When H in an interstitial position (Hᵢ) in NbCu₃Se₂S₂ [Cmm2] (in the growth limit that most favours this defect) is calculated with r2SCAN with HSE06 band edges, the formation energy with Fermi level in mid gap is 2.07 eV.

When Ni7RhSi16 [Fm-3m] is calculated with DFT (r2SCAN), the volume is 13.2 Å³ per atom.

We ran DD-RSH-CAM on Cr incorporated on the Al sublattice (Cr_Al) in topaz-type Al₂GeO₄F₂ and found that its transition level above valence band (+3/+1) is 0.22 eV, its transition level below conduction band (+3/+1) is 8.91 eV, its transition level above valence band (+1/0) is 1.87 eV, its transition level below conduction band (+1/0) is 7.26 eV, its transition level above valence band (0/-1) is 7.48 eV and its transition level below conduction band (0/-1) is 1.65 eV.

We ran rev-vdW-DF2 on V₂SnS₆ [C2/m] (↑↓↑↓ spin stacking of (010) planes) (remark: doubtful: the average over energy may be far from the value at the Fermi level itself, and can even change the other way) and found that its density of states within about 0.4 eV of the Fermi level is 0.545 states/eV per atom.

We ran DFT (r2SCAN) on the (001) surface of Ca₂B₆O₁₁ [P2₁/c] (BO (out of BO₂) termination above B, O (out of BO₂), O, BO, BO, CaO₂, 2 O, BO, Ca, BO, BO, Ca, BO, 2 O, CaO₂, BO, BO, O and BO₂) and found that its filled surface states above valence top is 0.93 eV, its empty surface states below conduction bottom is 0.20 eV and its tensile surface stress averaged over directions is -0.6 N/m.

When ZnCu₈Ge₂ [Immm] is calculated with DFT (r2SCAN), the quadrupole coupling size (Ge) is 18.1 MHz and the highest NQR line (Ge) is 2.89 MHz.

We ran PBEsol+U on ZnCaOTe [P6₃mc] and found that its lowest optical phonon at the zone centre (negative if imaginary) is 45.83 cm⁻¹.

We ran hybrid DFT (HSE06) on Pt₈Rh₂Fe [C2/m] and found that its calculated band gap is 0.00 eV.

When SrSiAs₂ [C2/c] is calculated with r2SCAN+rVV10, the distance to the next valence band is 0.00 eV.

When CoNb₆As₂ [P6̄2m] is calculated with DFT (r2SCAN), the mean Bader basin volume (Nb) is 15.6 Å³, the mean Bader basin volume (Co) is 15.2 Å³ and the mean Bader basin volume (As) is 19.9 Å³.

We ran r2SCAN+rVV10 on RaBeCl4 [Pnna] and found that its calculated least direct gap with spin-orbit coupling is 6.17 eV.

We ran DFT (r2SCAN) on Ba₂Sc₂B₄O₁₁ [C2/c] and found that its density is 4.14 g/cm³, its energy above competing phases is -4 meV/atom and its cohesive energy is 6.75 eV/atom.

When V₂MgBa₂Si₄O₁₄ [P1] is calculated with r2SCAN+U, the shear modulus is 42.2 GPa, the Young's modulus is 108 GPa, the Poisson ratio is 0.28, the density is 3.97 g/cm³, the hydrostatic bulk modulus is 76.8 GPa and the universal anisotropy index is 0.99.

We ran DFT (r2SCAN) on the (101̄0) surface of CoZr₆As₂ [P6̄2m] (Zr termination above As) and found that its outer atoms move out from slab middle (Zr) is -0.28 Å.

When UYS₄ [C2/m] is calculated with r2SCAN+rVV10, the field gradient Vzz (Y) is 5.01 ×10²¹ V/m² and the field gradient's asymmetry (Y) is 0.12.

When KNi(N₂HS₂)(CN)₂ [P2₁/c] is calculated with r2SCAN+rVV10, the nearest neighbours (N–H) is 1.03 Å, the nearest neighbours (C–N) is 1.17 Å, the nearest neighbours (N–S) is 1.55 Å, the nearest neighbours (Ni–C) is 1.81 Å and the nearest neighbours (K–N) is 2.78 Å.